We ran CAM-B3LYP on trigonal Y2H2BrI3 (P-3m1, trigonal) (ordered, space group P-3m1, 5% unlike pairs) (remark: doubtful: it includes the strain energy of another functional's geometry) and found that its relative energy vs. the P3m1 ordering with 20% heteroatomic pairs is 0.148 meV/atom.

When trigonal WTiSi2C4 (P3m1, trigonal) (ordered, space group P3m1, 30% unlike pairs) is calculated with HSE06 (remark: doubtful: it includes the strain energy of another functional's geometry), the relative energy vs. the P3m1 ordering with 20% heteroatomic pairs is 48.59 meV/atom.